When La3Te2Br2 (R-3m) is calculated with vdW-DF3-opt2, the unit cell volume (hexagonal axes, 21 atoms) is 705.2 Å³. When Pd2Pt3Ag4 (Fmm2) is calculated with HISS, the unit cell volume (Z = 4) is 574.6 Å³ and the volume per atom is 15.96 Å³.